CaSe(100) on an InP(100) substrate was studied in r²SCAN+rVV10 with HSE06 band edges, where its valence offset (film less substrate) equals -0.90 eV and its conduction offset (film less substrate) equals 0.57 eV.
Within r²SCAN+U, NiTiTeO6 (No. 163) is found to have a hole mass (in the ab plane) of 6.3 m_e and a hole mass (along c) of 1.9 m_e.
Within r²SCAN+rVV10, magnesium telluride (MgTe) (No. 166) is found to have a shear modulus of 8.8 GPa, a Young's modulus of 23.0 GPa, a Poisson ratio of 0.31, a density of 3.81 g/cm³, a hydrostatic bulk modulus of 16.3 GPa and a universal anisotropy index of 3.3. As measured, MgTe (wurtzite, P63mc) has a density of 3.85 g/cm³.
actinium plutonium telluride (AcPuTe2) (No. 166) was studied in r²SCAN+rVV10, where its states at Fermi level with spin-orbit coupling equals 0.89 per eV per atom.
the W-Co-Ir compound WCoIr2 (No. 38) was studied in r²SCAN, where its largest spin moment within a sphere equals 1.60 μB and its best other order less best altermagnet equals -115 meV per magnetic atom.
the Ba-Zn-Ga-Al compound Ba2ZnGa3Al4 (No. 115) was studied in r²SCAN, where its resistivity times mean free path along worst axis equals 78.6 ×10⁻¹⁶ Ω m².
Within r²SCAN, lanthanum magnesium palladium oxide (La2MgPdO6) (No. 148) is found to have a field gradient Vzz (La) of 10.8 ×10²¹ V/m², a field gradient's asymmetry (La) of 0.00, a quadrupole coupling size (La) of 54.0 MHz, a highest NQR line (La) of 11.6 MHz, a field gradient Vzz (Mg) of 0.39 ×10²¹ V/m² and a field gradient's asymmetry (Mg) of 0.00.
Within r²SCAN, Ra2SrUO6 (P21/c) is found to have a field gradient Vzz (Ra) of -15.2 ×10²¹ V/m², a field gradient's asymmetry (Ra) of 0.08, a field gradient Vzz (Sr) of -1.44 ×10²¹ V/m², a field gradient's asymmetry (Sr) of 0.83, a quadrupole coupling size (Sr) of 10.6 MHz and a highest NQR line (Sr) of 1.67 MHz.